Crystal & Symmetry & Case & experiment & Method & Result \\
\hline
Ga₂AlBAs₄ & P4̄2m & - & - & r2SCAN & wavenumber of the lowest-lying optical phonon at the Brillouin zone centre (negative if imaginary) 92.13 1/cm; mean coefficient of linear thermal expansion at T = 300 K 5.541 ×10⁻⁶ K⁻¹; Grüneisen constant γ at 300 K 0.788; heat capacity at constant pressure (300 K) 175.36 J/(mol K); entropy (298.15 K) 216.00 J/(mol K) \\
HfZr₃N & Pm3̄m & - & - & PBEsol & wavenumber of the lowest-lying optical phonon at the Brillouin zone centre (negative if imaginary) 141.6 1/cm; mean coefficient of linear thermal expansion at T = 300 K 5.845 ×10⁻⁶ K⁻¹; Grüneisen constant γ at 300 K 1.246; heat capacity at constant pressure (300 K) 114.65 J/(mol K); entropy (298.15 K) 156.80 J/(mol K) \\
MoAs & P6̄m2 & - & - & PET-OMAD-S (machine-learned potential) & wavenumber of the lowest-lying optical phonon at the Brillouin zone centre (negative if imaginary) 276.2 1/cm; mean coefficient of linear thermal expansion at T = 300 K 7.531 ×10⁻⁶ K⁻¹; linear thermal expansion coefficient perpendicular to the c axis at 300 K 8.283 ×10⁻⁶ K⁻¹; linear thermal expansivity along c at 300 K 6.029 ×10⁻⁶ K⁻¹; Grüneisen constant γ at 300 K 1.668; heat capacity at constant pressure (300 K) 46.28 J/(mol K) \\
SiO₂ & C222₁ & at 2 GPa & SiO2 (amorphous) at ambient pressure: linear thermal expansion coefficient 0.55 10⁻⁶/K (bulk); SiO2 (amorphous, vitreous silica) at ambient pressure: heat capacity 44.4 J/(mol K) (300 K); SiO2 (quartz, P3121) at ambient pressure: standard entropy 41.84 J/(mol K) (298.15 K); SiO2 (α, hexagonal, P3121) at ambient pressure: Grüneisen parameter 0.7 (high-temperature value, thermal expansion) & r2SCAN & wavenumber of the lowest-lying optical phonon at the Brillouin zone centre (negative if imaginary) 57.22 1/cm; mean coefficient of linear thermal expansion at T = 300 K 13.99 ×10⁻⁶ K⁻¹; Grüneisen constant γ at 300 K 0.693; heat capacity at constant pressure (300 K) 44.22 J/(mol K); entropy (298.15 K) 44.13 J/(mol K) \\
Mg₂Cd₂SeTe₃ & Fmm2 & - & - & r2SCAN & wavenumber of the lowest-lying optical phonon at the Brillouin zone centre (negative if imaginary) 46.16 1/cm; mean coefficient of linear thermal expansion at T = 300 K 5.260 ×10⁻⁶ K⁻¹; Grüneisen constant γ at 300 K 0.543; heat capacity at constant pressure (300 K) 191.04 J/(mol K); entropy (298.15 K) 331.52 J/(mol K) \\
HfNbCN & P4/mmm & - & - & PET-OMAD-S (machine-learned potential) & wavenumber of the lowest-lying optical phonon at the Brillouin zone centre (negative if imaginary) 145.2 1/cm; mean coefficient of linear thermal expansion at T = 300 K 5.784 ×10⁻⁶ K⁻¹; linear thermal expansion coefficient perpendicular to the c axis at 300 K 7.089 ×10⁻⁶ K⁻¹; linear thermal expansivity along c at 300 K 3.174 ×10⁻⁶ K⁻¹; Grüneisen constant γ at 300 K 1.594; heat capacity at constant pressure (300 K) 77.04 J/(mol K) \\
MgNi₂Al & P4/mmm & - & - & PBEsol & wavenumber of the lowest-lying optical phonon at the Brillouin zone centre (negative if imaginary) 107.5 1/cm; mean coefficient of linear thermal expansion at T = 300 K 13.73 ×10⁻⁶ K⁻¹; Grüneisen constant γ at 300 K 1.829; heat capacity at constant pressure (300 K) 93.08 J/(mol K); entropy (298.15 K) 107.28 J/(mol K) \\
PbSi₇ & R3 & - & - & PBEsol & wavenumber of the lowest-lying optical phonon at the Brillouin zone centre (negative if imaginary) 69.16 1/cm; mean coefficient of linear thermal expansion at T = 300 K 2.103 ×10⁻⁶ K⁻¹; Grüneisen constant γ at 300 K 0.247; heat capacity at constant pressure (300 K) 172.72 J/(mol K); entropy (298.15 K) 216.40 J/(mol K) \\
Ir3Si & I4/mcm & - & - & PET-OMAD-S (machine-learned potential) & wavenumber of the lowest-lying optical phonon at the Brillouin zone centre (negative if imaginary) 56.81 1/cm; mean coefficient of linear thermal expansion at T = 300 K 7.150 ×10⁻⁶ K⁻¹; Grüneisen constant γ at 300 K 2.326; heat capacity at constant pressure (300 K) 93.48 J/(mol K); entropy (298.15 K) 125.76 J/(mol K) \\
MgZrO₃ & R3c & - & - & PET-OMAD-S (machine-learned potential) & wavenumber of the lowest-lying optical phonon at the Brillouin zone centre (negative if imaginary) 189.8 1/cm; mean coefficient of linear thermal expansion at T = 300 K 8.042 ×10⁻⁶ K⁻¹; Grüneisen constant γ at 300 K 1.312; heat capacity at constant pressure (300 K) 97.00 J/(mol K); entropy (298.15 K) 85.10 J/(mol K) \\
AgSbO₃ & C2/m & - & - & PBEsol & wavenumber of the lowest-lying optical phonon at the Brillouin zone centre (negative if imaginary) 64.01 1/cm; mean coefficient of linear thermal expansion at T = 300 K 8.442 ×10⁻⁶ K⁻¹; Grüneisen constant γ at 300 K 0.896; heat capacity at constant pressure (300 K) 98.75 J/(mol K); entropy (298.15 K) 120.85 J/(mol K) \\
In4AlSb5 & I-4m2 & - & - & PBEsol & wavenumber of the lowest-lying optical phonon at the Brillouin zone centre (negative if imaginary) 26.52 1/cm; mean coefficient of linear thermal expansion at T = 300 K 3.593 ×10⁻⁶ K⁻¹; Grüneisen constant γ at 300 K 0.405; heat capacity at constant pressure (300 K) 239.6 J/(mol K); entropy (298.15 K) 429.8 J/(mol K) \\
Ag2AuIn & P4/mmm & - & - & PBEsol & wavenumber of the lowest-lying optical phonon at the Brillouin zone centre (negative if imaginary) 75.10 1/cm; mean coefficient of linear thermal expansion at T = 300 K 19.62 ×10⁻⁶ K⁻¹; Grüneisen constant γ at 300 K 2.913; heat capacity at constant pressure (300 K) 103.72 J/(mol K); entropy (298.15 K) 186.76 J/(mol K) \\
famatinite-type In3GaAs4 & I-42m & - & - & PBEsol & wavenumber of the lowest-lying optical phonon at the Brillouin zone centre (negative if imaginary) 53.01 1/cm; mean coefficient of linear thermal expansion at T = 300 K 4.979 ×10⁻⁶ K⁻¹; Grüneisen constant γ at 300 K 0.595; heat capacity at constant pressure (300 K) 189.84 J/(mol K); entropy (298.15 K) 303.36 J/(mol K) \\
beta-Ti₃Au & Pm3̄n & - & - & PBEsol & wavenumber of the lowest-lying optical phonon at the Brillouin zone centre (negative if imaginary) 107.3 1/cm; mean coefficient of linear thermal expansion at T = 300 K 9.075 ×10⁻⁶ K⁻¹; Grüneisen constant γ at 300 K 1.677; heat capacity at constant pressure (300 K) 97.00 J/(mol K); entropy (298.15 K) 124.44 J/(mol K) \\
GaAlS₃ & R32 & - & - & PBEsol & wavenumber of the lowest-lying optical phonon at the Brillouin zone centre (negative if imaginary) 99.88 1/cm; mean coefficient of linear thermal expansion at T = 300 K 9.504 ×10⁻⁶ K⁻¹; Grüneisen constant γ at 300 K 1.347; heat capacity at constant pressure (300 K) 111.50 J/(mol K); entropy (298.15 K) 125.40 J/(mol K) \\